Simulation summary

formula	space group	method	result
B3 Ce1 Cl1 H12 Li1	I-43m	r2SCAN shifted to the HSE06 gap	photon energy at which the direct absorption coefficient reaches 10 μm⁻¹ 7.03 eV; α_dir(589 nm) 0.00 per μm; ideal solar cell efficiency for a 0.5 μm thick absorber with direct absorption only 0.0 %
C9H8N3O5SV	P21/m	r2SCAN+rVV10 shifted to the HSE06 gap	photon energy at which the direct absorption coefficient reaches 10 μm⁻¹ 1.43 eV; ideal solar cell efficiency for a 0.5 μm thick absorber with direct absorption only 32.6 %
F6 Rb3 Y1	Fm-3m	r2SCAN shifted to the HSE06 gap	photon energy at which the direct absorption coefficient reaches 10 μm⁻¹ 9.12 eV; α_dir(589 nm) 0.00 per μm; ideal solar cell efficiency for a 0.5 μm thick absorber with direct absorption only 0.0 %
Cl6 Cs2 Cu1 Sc1	Fm-3m	r2SCAN+rVV10 shifted to the HSE06 gap	photon energy at which the direct absorption coefficient reaches 10 μm⁻¹ 4.38 eV; α_dir(589 nm) 0.00 per μm; ideal solar cell efficiency for a 0.5 μm thick absorber with direct absorption only 0.2 %